compound & symmetry & system & method & remark & result \\
\hline
AlV3O9 & C2/c & interstitial H & r²SCAN with HSE06 band edges & - & (+1/0) level relative to the valence band maximum 2.74 eV; donor ionization energy (+1/0) 1.15 eV \\
alpha-BaZn2As2 & - & vacant Zn site (Va_Zn), site 4c at 0.1 0.25 0.05, in the growth that favours it most & r²SCAN with HSE06 band edges & - & E_f(q = 0, E_F = E_VBM) 0.96 eV; E_f(q = -1, E_F = E_VBM) 0.97 eV; E_f(q = -2, E_F = E_VBM) 1.00 eV \\
FeOCl & Pmmn & - & r²SCAN+rVV10 & - & Fe spin magnetic moment m_s 3.73 Bohr magnetons \\
BaSn3Ge & Cm & - & DFT-r2SCAN & - & imaginary dielectric function ε_2 (interband only) at 0.5 eV 79; imaginary dielectric function ε_2 (interband only) at 0.75 eV 69; imaginary dielectric function ε_2 (interband only) at 1 eV 39; imaginary dielectric function ε_2 (interband only) at 1.25 eV 36; imaginary dielectric function ε_2 (interband only) at 1.5 eV 24; imaginary dielectric function ε_2 (interband only) at 2 eV 22 \\
BaPr2Ti3O10 & Cmcm & - & DFT-r2SCAN & - & avg. Bader vol. (Ba) 25.0 Å3; avg. Bader vol. (Pr) 16.2 Å3; avg. Bader vol. (Ti) 6.9 Å3; avg. Bader vol. (O) 13.3 Å3 \\
PdAuIn2 & - & (110)-oriented slab, about 12 Å thick, with Sb for the outermost In & mBEEF & doubtful & DOS within ~0.2 eV of E_F 0.288 states/eV per atom \\
GaN & - & As dopant on a N site complexed with a vacant N site (As_N–Va_N) & DFT-HSE06 & shallow levels aren't counted & highest thermodynamically stable charge state 3 e; most negative thermodynamically stable charge state -1 e \\
ZrIrPtCu & Pmmm & - & DFT-r2SCAN & metallic, and in good metals electrons carry most of the heat & K/μ 2.39; speed of sound (longitudinal) 4.83 km s⁻¹; transverse wave speed c_T 2.50 km s⁻¹; v_m 2.80 km s⁻¹; Debye temperature (Θ_D) 336 K; minimum lattice thermal conductivity κ_min 0.89 W/m-K \\